First-principles data

formula  symmetry  system  theory  remark  result
4H-silicon carbide  No. 186  carbon-site lithium (Li(C)), Wyckoff 2a (0, 0, 0.19), at the chemical potential limit that most favors the defect  r²SCAN with HSE06 band edges  further charges may be stable  formation energy with Fermi level in mid gap 5.87 eV
GaLa2SbO7  No. 74  -  r²SCAN  without LO-TO splitting  highest zone-center phonon 709 cm-1